{"formula": "La2Cs2SSe3", "sg": "P3m1, no. 156", "xc": "vdW-DF-cx", "conventional cell volume [Å³]": 272.9, "number of atoms in the cell": 8}
{"formula": "InZn3AgTe5", "sg": "P1, no. 1", "xc": "DFT (PBEsol)", "cell volume [Å³]": 596.5, "number of atoms in the cell": 20}
{"formula": "GaZn2CuTe4", "sg": "Pmn21, no. 31", "xc": "r2SCAN meta-GGA", "cell volume V [Å³]": 447.2, "number of formula units Z": 2}
{"formula": "Ba2OsInO6", "sg": "Fm-3m", "xc": "r2SCAN meta-GGA", "remark": "not the ground state", "unit cell volume [Å³]": 558.8, "number of atoms in the cell": 40, "volume per atom [Å³]": 13.97}
{"formula": "AlMn3", "sg": "P4/mmm, no. 123", "xc": "r2SCAN meta-GGA", "unit cell volume [Å³]": 44.53, "number of atoms in the cell": 4}
{"formula": "Ba2ZnPBi", "sg": "Ima2, no. 46", "xc": "PET-OMat-S (machine-learned potential)", "unit cell volume (Z = 4) [Å³]": 682.4, "volume per atom [Å³]": 34.12}
{"formula": "BiLuO4", "sg": "I41/amd, no. 141", "xc": "DFT (PBEsol)", "volume of the unit cell (Z = 4) [Å³]": 357.1, "volume per atom [Å³]": 14.88}
{"formula": "GeSb2S4", "sg": "I-4m2, no. 119", "xc": "DFT (PBEsol)", "unit cell volume [Å³]": 314.0, "number of atoms in the cell": 14}